HSE06 hybrid DFT predicts that ordered Hf0.5Ti0.5S2 (#10) has a computed band gap energy Eg of the free-standing monolayer of 1.27 eV.

HSE06 hybrid DFT gives indium(II) sulfide (InS) (#166) a computed band gap energy Eg of the free-standing monolayer of 2.68 eV.

r2SCAN+rVV10 predicts that CaHg2Cl6 (P-1) has a computed band gap energy Eg of the free-standing monolayer of 3.59 eV and a computed monolayer band gap with spin-orbit coupling of 3.57 eV.

HSE06 hybrid DFT predicts that MgIrCl6 (C2) has a computed band gap energy Eg of the free-standing monolayer of 1.30 eV.